First-principles data

- iron nickel zinc nitride (Fe2NiZnN) (P4/mmm): PBEsol unit-cell volume (Z = 1) 51.58 Å³
- InAl2GaO6 (R3): MACE-MPA-0 (machine-learned potential) unit cell volume (hexagonal axes, 30 atoms) 299.2 Å³
- L12 Pt3Zn (Pm-3m): PBE unit cell volume 60.84 Å³, number of atoms in the cell 4
- F7Rb3Se (P4/mbm): r2SCAN conventional cell volume 399.7 Å³, number of atoms in the cell 22